DFT results

[r2SCAN+rVV10] Ag1 Cs1 Hg2 Si2 Te6 (space group P-1, no. 2): calculated least direct gap = 1.32 eV
[MACE-MPA-0 (machine-learned potential)] TiW2NbO8 (space group Imm2), (010) surface, 10.3 Å film: surface energy = 0.7 J/m2